YAgW2O8 (space group C2/m), (11-1) surface, ending in Ag over half a plane of O, half a plane of O and O, from the bulk band edges
functional: r2SCAN
VBM depth below vacuum: 6.20 eV

defect chalcopyrite HgGa₂Se₄ (space group I4̄), at the r2SCAN+rVV10 geometry
functional: G0W0 from PBE
calculated smallest direct gap: 1.90 eV
measured: smallest direct gap = 1.95 eV (thiogallate, 300 K, optical)

tetragonal NbV₂Co₉ (space group P4/mmm)
functional: r²SCAN+SOC
niobium orbital moment m_orb for S ∥ c: -0.005 μB
vanadium orbital moment m_orb for S ∥ c: -0.015 μB
niobium orbital moment m_orb for S ∥ a: -0.007 μB
vanadium orbital moment m_orb for S ∥ a: -0.014 μB

tetragonal MnCoSi₄ (space group P4/mmm)
functional: r²SCAN+SOC
calculated band-gap energy: 0.00 eV

orthorhombic Cu₂CdSiTe₂S₂ (space group Fmm2)
functional: r²SCAN+SOC
remark: The undoped crystal's own electrons and holes change the coefficient by 10 μV/K or more up to 10¹⁸ per cm³ at 600 K and up to 10¹⁹ at 900 K, and the second set's often at heavier doping and lower temperature too. Those values, of which some even have their sign reversed, hang on the gap, and on giving electrons and holes the same relaxation time. r2SCAN usually makes a gap too narrow. HSE06 gives these bands a gap of 1.14 eV
thermopower of the undoped material at 600 K assuming DOS-proportional scattering: -524 μV K⁻¹
thermopower of the undoped material at 900 K assuming DOS-proportional scattering: -363 μV K⁻¹

tetragonal ZnSnP₂ (space group P4̄m2)
functional: HSE06+SOC
thermopower of the undoped material at 600 K assuming DOS-proportional scattering: -944 μV K⁻¹
thermopower of the undoped material at 900 K assuming DOS-proportional scattering: -648 μV K⁻¹

orthorhombic CaTi₂O₅ (space group Pbam), nitrogen atom occupying an oxygen lattice site (N_{O}), Wyckoff position 4h (0.16, 0.07, 0.5)
functional: r²SCAN with HSE06 band edges
remark: further charges may be stable
free-to-bound emission linewidth at 300 K (electron capture in charge state 0): 0.67 eV

hexagonal Hf₃NiRh₂Ga₃ (space group P6̄2m)
functional: r2SCAN
elastic stiffness constant C11: 274 GPa
elastic stiffness constant C12: 114 GPa
elastic stiffness constant C13: 140 GPa
elastic stiffness constant C33: 191 GPa
elastic stiffness constant C44: 95.3 GPa

Cu2Zn2SSe3 (space group Cmmm)
functional: PET-MAD-S 1.6 (machine-learned potential)
Hill shear modulus: 39.22 GPa
Hill Young's modulus EH: 102.8 GPa
isotropic Poisson ratio (VRH): 0.310
longitudinal sound speed in the polycrystalline material: 4.715 km s⁻¹
polycrystalline transverse sound velocity: 2.474 km s⁻¹
Debye temperature (elastic): 320.0 K

monoclinic MnIr₅ (space group P2/m), (101̄) face, top layer half a layer of Mn, then Ir
functional: r2SCAN
workfunction: 4.81 eV

orthorhombic ordered PbSi₀.₂₅Ge₀.₇₅ (space group Pmm2)
functional: r2SCAN
average volume per atom: 30.3 Å³/atom

rhombohedral Pb₂ZrTiO₆ (space group R3m), tin atom occupying a titanium lattice site (Sn_{Ti})
functional: DD-RSH-CAM
free-to-bound emission linewidth at 300 K (electron capture in charge state +1): 0.57 eV